At the r2SCAN+U level, Cl$_{2}$F$_{2}$KV (Cmmm, orthorhombic) shows an n-type DOS effective mass of 11 m₀, an electron effective density of states (Nc) at 300 K of 8.5e+20 cm⁻³, a spacing of the two lowest conduction bands in the spin channel of the CBM of 0.01 eV, a valence-band hole effective mass of 17 m₀, an effective hole mass for density of states calculations of 14 m₀ and a N$_{V}$ (300 K) of 1.3e+21 cm⁻³. At the r2SCAN+rVV10 level, K$_{2}$NaP$_{2}$Tl (Ibam, orthorhombic) shows an n-type DOS effective mass of 1.1 m₀, an electron effective density of states (Nc) at 300 K of 3.1e+19 cm⁻³, a CB1–CB2 separation of 0.13 eV, a valence-band hole effective mass of 1.1 m₀, an effective hole mass for density of states calculations of 2.2 m₀ and a N$_{V}$ (300 K) of 8.1e+19 cm⁻³. At the r2SCAN+rVV10 level, Na3Pb2PaTe6 (C2/m) shows an n-type DOS effective mass of 25 m₀, an electron effective density of states (Nc) at 300 K of 3.2e+21 cm⁻³, a CB1–CB2 separation of 0.09 eV, a valence-band hole effective mass of 0.60 m₀, an effective hole mass for density of states calculations of 1.4 m₀ and a N$_{V}$ (300 K) of 4.1e+19 cm⁻³. At the r2SCAN+rVV10 level, AgAsGa$_{2}$Se$_{2}$ (I$\bar{4}$m2, tetragonal) shows an n-type DOS effective mass of 0.073 m₀, an electron effective density of states (Nc) at 300 K of 4.9e+17 cm⁻³, a CB1–CB2 separation of 1.65 eV, a valence-band hole effective mass of 0.64 m₀, an effective hole mass for density of states calculations of 1.5 m₀ and a N$_{V}$ (300 K) of 4.5e+19 cm⁻³. According to r²SCAN, AcCsO$_{3}$Zn (P2$_{1}$/m, monoclinic) has an n-type DOS effective mass of 0.43 m₀, an electron effective density of states (Nc) at 300 K of 7.1e+18 cm⁻³, a CB1–CB2 separation of 1.67 eV, a valence-band hole effective mass of 4.0 m₀, an effective hole mass for density of states calculations of 7.9 m₀ and a N$_{V}$ (300 K) of 5.5e+20 cm⁻³. At the r²SCAN level, Mg6Pb2Ge (Immm) shows an n-type DOS effective mass of 0.48 m₀, an electron effective density of states (Nc) at 300 K of 8.3e+18 cm⁻³, a CB1–CB2 separation of 0.17 eV, a valence-band hole effective mass of 0.23 m₀, an effective hole mass for density of states calculations of 0.61 m₀ and a N$_{V}$ (300 K) of 1.2e+19 cm⁻³. At the r2SCAN+rVV10 level, K$_{5}$O$_{6}$Rb$_{7}$ (Amm2, orthorhombic) shows an n-type DOS effective mass of 0.40 m₀, an electron effective density of states (Nc) at 300 K of 6.4e+18 cm⁻³, a CB1–CB2 separation of 0.83 eV, a valence-band hole effective mass of 6.9 m₀, an effective hole mass for density of states calculations of 15 m₀ and a N$_{V}$ (300 K) of 1.4e+21 cm⁻³. According to r²SCAN, N$_{7}$NpPa$_{3}$ (Cmcm, orthorhombic) has an n-type DOS effective mass of 3.2 m₀, an electron effective density of states (Nc) at 300 K of 1.4e+20 cm⁻³, a spacing of the two lowest conduction bands in the spin channel of the CBM of 0.00 eV, an E$_{CBM}$(opposite spin) − E$_{CBM}$ of 0.17 eV, a valence-band hole effective mass of 23 m₀ and an effective hole mass for density of states calculations of 11 m₀.